[r2SCAN+SOC] Al2SbP [No. 122]: valence-band spin-orbit splitting ΔSO = 0.38 eV, spin splitting ΔEVB = 2 meV, linear spin-splitting coefficient for holes = 0.11 eV Å, CB spin splitting = 0.00 meV